Simulation summary

Formula, Space group, System, Method, Volume strain ε_V [%]
H4GeNCl3, R3, at 1 GPa, HSE06+D3, -7.708
Ru4RhNi, P3m1, at 5 GPa, r²SCAN, -1.569
La2OSeF2, R-3m, at 12 GPa, r²SCAN, -9.389
Zr8SiC3, R-3m, at 4 GPa, r²SCAN, -3.498